{"formula": "InN3ScY", "sg": "Imm2, orthorhombic", "case": "C at the N position (CN) (next to 1 In, 4 Sc and 1 Y), 16.7% C doping, -1% biaxial strain in the (100) plane", "xc": "DFT-PBEsol", "remark": "doubtful", "total spin magnetic moment of the cell [μB]": 0.411, "max. atomic spin moment m_s [μB]": 0.060}
{"formula": "anti-Ruddlesden–Popper As2Ba4O", "xc": "DFT-HSE06", "computed minimum direct energy gap [eV]": 1.24}
{"formula": "O6Pb2SnZr", "sg": "Amm2, orthorhombic", "case": "-2% isotropic strain within the (100) plane", "xc": "DFT-PBEsol", "conduction-band effective mass [m_e]": 0.44}
{"formula": "AlNb2", "sg": "I4/mmm, tetragonal", "xc": "DFT-r2SCAN", "signed spin polarisation of the current (majority +, minority −) [%]": -10, "minimum directional plasma frequency [eV]": 3.63, "largest plasma energy ħω_p along any direction [eV]": 4.46, "resistivity–MFP product [10⁻¹⁶ Ω m²]": 14.5, "resistivity–mean free path product along the most favorable axis [10⁻¹⁶ Ω m²]": 11.4, "resistivity–mean free path product along the least favorable axis [10⁻¹⁶ Ω m²]": 16.7}